Calculations on tetragonal Cu4GaGe3Y2 (P-4m2) with r2SCAN yield a 400–700 nm absorption cross section per volume of a sphere in water in the small-particle limit of 16 μm²/μm³ and a 700–1350 nm absorption cross section per volume of a sphere in water in the small-particle limit of 7.5 μm²/μm³.
Calculations on MgZr6Rh5 (Immm) with r2SCAN yield a 400–700 nm absorption cross section per volume of a sphere in water in the small-particle limit of 17 μm²/μm³ and a 700–1350 nm absorption cross section per volume of a sphere in water in the small-particle limit of 5.1 μm²/μm³.